Calculations on orthorhombic WCoNiRu (space group #47) with DFT-r2SCAN yield a principal component of the electric field gradient at the nickel site of 1.33 ×10²¹ V/m², an EFG asymmetry parameter η at the Ni site of 0.37, a magnitude of the Ni quadrupole coupling constant of 5.20 MHz, a highest-frequency Ni NQR line of 2.66 MHz, a principal component of the electric field gradient at the ruthenium site of -2.11 ×10²¹ V/m² and an EFG asymmetry parameter η at the Ru site of 0.59.
With r²SCAN+rVV10, we obtain for monoclinic RbTlBeCl₄ (space group #11) a principal component of the electric field gradient at the beryllium site of 0.047 ×10²¹ V/m², an EFG asymmetry parameter η at the Be site of 0.53, a magnitude of the Be quadrupole coupling constant of 0.060 MHz and a highest-frequency Be NQR line of 0.031 MHz.
With DFT-r2SCAN, we obtain for hexagonal Zr₃C₂S (space group #194) a principal component of the electric field gradient at the carbon site of 0.68 ×10²¹ V/m², an EFG asymmetry parameter η at the C site of 0.00, a principal component of the electric field gradient at the sulfur site of 2.61 ×10²¹ V/m², an EFG asymmetry parameter η at the S site of 0.00, a magnitude of the S quadrupole coupling constant of 4.38 MHz and a highest-frequency S NQR line of 2.19 MHz.
With r²SCAN+U, we obtain for tetragonal Rb₄NpPu₃O₁₂ (space group #139) a principal component of the electric field gradient at the rubidium site of 1.01 ×10²¹ V/m², an EFG asymmetry parameter η at the Rb site of 0.71, a magnitude of the Rb quadrupole coupling constant of 3.25 MHz and a highest-frequency Rb NQR line of 1.76 MHz.
With DFT-r2SCAN, we obtain for tetragonal ZrTaSn (space group #129) a principal component of the electric field gradient at the zirconium site of -5.48 ×10²¹ V/m², an EFG asymmetry parameter η at the Zr site of 0.00, a magnitude of the Zr quadrupole coupling constant of 23.3 MHz, a highest-frequency Zr NQR line of 7.00 MHz, a principal component of the electric field gradient at the tantalum site of 8.72 ×10²¹ V/m² and an EFG asymmetry parameter η at the Ta site of 0.00.
Calculations on Y7Ru2Te2 (space group Imm2) with DFT-r2SCAN yield a principal component of the electric field gradient at the ruthenium site of -7.39 ×10²¹ V/m², an EFG asymmetry parameter η at the Ru site of 0.99, a magnitude of the Ru quadrupole coupling constant of 82.2 MHz and a highest-frequency Ru NQR line of 21.8 MHz.
With DFT-r2SCAN, we obtain for monoclinic Ag₂Se₂O₇ (space group #12) a principal component of the electric field gradient at the silver site of -3.08 ×10²¹ V/m², an EFG asymmetry parameter η at the Ag site of 0.87, a principal component of the electric field gradient at the selenium site of 16.8 ×10²¹ V/m² and an EFG asymmetry parameter η at the Se site of 0.02.
Calculations on rhombohedral CaPtO₃ (space group #148) with DFT-r2SCAN yield a principal component of the electric field gradient at the calcium site of 0.138 ×10²¹ V/m², an EFG asymmetry parameter η at the Ca site of 0.00, a magnitude of the Ca quadrupole coupling constant of 0.136 MHz, a highest-frequency Ca NQR line of 0.029 MHz, a principal component of the electric field gradient at the oxygen site of -13.2 ×10²¹ V/m² and an EFG asymmetry parameter η at the O site of 0.61.
Calculations on UFe2Al10 (space group Cmcm) with DFT-r2SCAN yield a principal component of the electric field gradient at the iron site of -1.83 ×10²¹ V/m² and an EFG asymmetry parameter η at the Fe site of 0.62.
With DFT-r2SCAN, we obtain for hexagonal La₃FeGa₃Ge₂ (space group #189) a principal component of the electric field gradient at the gallium site of -8.51 ×10²¹ V/m², an EFG asymmetry parameter η at the Ga site of 0.09, a magnitude of the Ga quadrupole coupling constant of 35.2 MHz, a highest-frequency Ga NQR line of 17.6 MHz, a principal component of the electric field gradient at the germanium site of -13.5 ×10²¹ V/m² and an EFG asymmetry parameter η at the Ge site of 0.09.
Calculations on trigonal MgInAlF₆ (space group #149) with DFT-r2SCAN yield a principal component of the electric field gradient at the fluorine site of 5.60 ×10²¹ V/m² and an EFG asymmetry parameter η at the F site of 0.67.
Calculations on C8H8Cu3Na2O16 (space group P-1) with r²SCAN+U+rVV10 yield a principal component of the electric field gradient at the sodium site of -0.68 ×10²¹ V/m², an EFG asymmetry parameter η at the Na site of 0.53, a magnitude of the Na quadrupole coupling constant of 1.72 MHz and a highest-frequency Na NQR line of 0.897 MHz.
With r²SCAN+rVV10, we obtain for triclinic C₅H₁₀N₂O₈Zn (space group #2) a principal component of the electric field gradient at the zinc site of 2.76 ×10²¹ V/m², an EFG asymmetry parameter η at the Zn site of 0.54, a magnitude of the Zn quadrupole coupling constant of 8.14 MHz and a highest-frequency Zn NQR line of 2.32 MHz.
Calculations on orthorhombic Ni₂TeSe (space group #38) with DFT-r2SCAN yield a principal component of the electric field gradient at the tellurium site of -10.1 ×10²¹ V/m², an EFG asymmetry parameter η at the Te site of 0.64, a principal component of the electric field gradient at the selenium site of -8.16 ×10²¹ V/m² and an EFG asymmetry parameter η at the Se site of 0.30.
With DFT-r2SCAN, we obtain for Rb3In(IO3)6 (space group P-1) a principal component of the electric field gradient at the indium site of 3.44 ×10²¹ V/m², an EFG asymmetry parameter η at the In site of 0.13, a magnitude of the In quadrupole coupling constant of 64.3 MHz and a highest-frequency In NQR line of 10.7 MHz.
With DFT-r2SCAN, we obtain for tetragonal Mg₄Pt₅In (space group #123) a principal component of the electric field gradient at the indium site of -5.39 ×10²¹ V/m², an EFG asymmetry parameter η at the In site of 0.00, a magnitude of the In quadrupole coupling constant of 101 MHz and a highest-frequency In NQR line of 16.8 MHz.
Calculations on orthorhombic LaCo₅Si₃ (space group #63) with DFT-r2SCAN yield a principal component of the electric field gradient at the lanthanum site of 2.20 ×10²¹ V/m², an EFG asymmetry parameter η at the La site of 0.87, a magnitude of the La quadrupole coupling constant of 11.0 MHz and a highest-frequency La NQR line of 2.16 MHz.
With DFT-r2SCAN, we obtain for orthorhombic BaTm₂ZnO₅ (space group #62) a principal component of the electric field gradient at the barium site of 11.2 ×10²¹ V/m², an EFG asymmetry parameter η at the Ba site of 0.22, a magnitude of the Ba quadrupole coupling constant of 64.2 MHz, a highest-frequency Ba NQR line of 32.3 MHz, a principal component of the electric field gradient at the zinc site of 4.99 ×10²¹ V/m² and an EFG asymmetry parameter η at the Zn site of 0.10.
Calculations on C18H20MnN4O6S2 (space group P-1) with r²SCAN+rVV10 yield a principal component of the electric field gradient at the manganese site of -2.31 ×10²¹ V/m², an EFG asymmetry parameter η at the Mn site of 0.22, a magnitude of the Mn quadrupole coupling constant of 18.4 MHz, a highest-frequency Mn NQR line of 5.47 MHz, a principal component of the electric field gradient at the sulfur site of 20.2 ×10²¹ V/m² and an EFG asymmetry parameter η at the S site of 0.06.
With DFT-r2SCAN, we obtain for monoclinic La₂Au₅Sn₃ (space group #15) a principal component of the electric field gradient at the lanthanum site of 3.13 ×10²¹ V/m², an EFG asymmetry parameter η at the La site of 0.55, a magnitude of the La quadrupole coupling constant of 15.6 MHz and a highest-frequency La NQR line of 3.23 MHz.
Calculations on tetragonal Fr₅CuO₂Te (space group #123) with r²SCAN+rVV10 yield a principal component of the electric field gradient at the copper site of -10.8 ×10²¹ V/m², an EFG asymmetry parameter η at the Cu site of 0.00, a magnitude of the Cu quadrupole coupling constant of 57.6 MHz, a highest-frequency Cu NQR line of 28.8 MHz, a principal component of the electric field gradient at the oxygen site of 5.68 ×10²¹ V/m² and an EFG asymmetry parameter η at the O site of 0.00.
Calculations on cubic Fr₂TlGaCl₆ (space group #225) with r²SCAN+rVV10 yield a principal component of the electric field gradient at the francium site of 0.00 ×10²¹ V/m², a principal component of the electric field gradient at the thallium site of 0.00 ×10²¹ V/m², a principal component of the electric field gradient at the gallium site of 0.00 ×10²¹ V/m², a principal component of the electric field gradient at the chlorine site of 13.7 ×10²¹ V/m², an EFG asymmetry parameter η at the Cl site of 0.00 and a magnitude of the Cl quadrupole coupling constant of 27.1 MHz.
With DFT-r2SCAN, we obtain for orthorhombic LaHf₂F₁₁ (space group #72) a principal component of the electric field gradient at the lanthanum site of 7.68 ×10²¹ V/m², an EFG asymmetry parameter η at the La site of 0.44, a magnitude of the La quadrupole coupling constant of 38.2 MHz, a highest-frequency La NQR line of 8.03 MHz, a principal component of the electric field gradient at the hafnium site of -14.8 ×10²¹ V/m² and an EFG asymmetry parameter η at the Hf site of 0.55.
With DFT-r2SCAN, we obtain for tetragonal TaNiAu₂ (space group #99) a principal component of the electric field gradient at the tantalum site of 10.8 ×10²¹ V/m², an EFG asymmetry parameter η at the Ta site of 0.00, a magnitude of the Ta quadrupole coupling constant of 824 MHz, a highest-frequency Ta NQR line of 177 MHz, a principal component of the electric field gradient at the nickel site of -1.22 ×10²¹ V/m² and an EFG asymmetry parameter η at the Ni site of 0.00.
Calculations on rhombohedral SrNi₄O₈ (space group #166) with r²SCAN+U yield a principal component of the electric field gradient at the strontium site of -17.9 ×10²¹ V/m², an EFG asymmetry parameter η at the Sr site of 0.00, a magnitude of the Sr quadrupole coupling constant of 132 MHz and a highest-frequency Sr NQR line of 22.0 MHz.
Calculations on Ca8Pt2Ge (space group Cm) with DFT-r2SCAN yield a principal component of the electric field gradient at the germanium site of 9.36 ×10²¹ V/m², an EFG asymmetry parameter η at the Ge site of 0.40, a magnitude of the Ge quadrupole coupling constant of 44.3 MHz and a highest-frequency Ge NQR line of 7.29 MHz.
With DFT-r2SCAN, we obtain for orthorhombic ZrRhAs (space group #62) a principal component of the electric field gradient at the zirconium site of -4.11 ×10²¹ V/m², an EFG asymmetry parameter η at the Zr site of 0.01, a magnitude of the Zr quadrupole coupling constant of 17.5 MHz, a highest-frequency Zr NQR line of 5.25 MHz, a principal component of the electric field gradient at the rhodium site of 1.12 ×10²¹ V/m² and an EFG asymmetry parameter η at the Rh site of 0.40.
With r²SCAN+rVV10, we obtain for orthorhombic HfP₂S₆ (space group #43) a principal component of the electric field gradient at the hafnium site of -6.35 ×10²¹ V/m², an EFG asymmetry parameter η at the Hf site of 0.76, a magnitude of the Hf quadrupole coupling constant of 517 MHz, a highest-frequency Hf NQR line of 104 MHz, a principal component of the electric field gradient at the phosphorus site of 0.56 ×10²¹ V/m² and an EFG asymmetry parameter η at the P site of 0.89.
Calculations on monoclinic Na₃ScI₄Br₂ (space group #5) with r²SCAN+rVV10 yield a principal component of the electric field gradient at the scandium site of -0.89 ×10²¹ V/m², an EFG asymmetry parameter η at the Sc site of 0.31, a magnitude of the Sc quadrupole coupling constant of 4.71 MHz, a highest-frequency Sc NQR line of 1.00 MHz, a principal component of the electric field gradient at the bromine site of 9.62 ×10²¹ V/m² and an EFG asymmetry parameter η at the Br site of 0.60.
Calculations on monoclinic PdAuTe₄ (space group #10) with r²SCAN+rVV10 yield a principal component of the electric field gradient at the palladium site of 1.59 ×10²¹ V/m², a magnitude of the Pd quadrupole coupling constant of 25.4 MHz and a highest-frequency Pd NQR line of 7.56 MHz.
Calculations on tetragonal CsRbCa₂Sb₂ (space group #99) with r²SCAN+rVV10 yield a principal component of the electric field gradient at the cesium site of -0.35 ×10²¹ V/m², an EFG asymmetry parameter η at the Cs site of 0.00, a magnitude of the Cs quadrupole coupling constant of 0.029 MHz, a highest-frequency Cs NQR line of 0.006 MHz, a principal component of the electric field gradient at the rubidium site of -0.47 ×10²¹ V/m² and an EFG asymmetry parameter η at the Rb site of 0.00.
With DFT-r2SCAN, we obtain for La3YAl4 (space group P4/mmm) a principal component of the electric field gradient at the yttrium site of 2.76 ×10²¹ V/m² and an EFG asymmetry parameter η at the Y site of 0.00.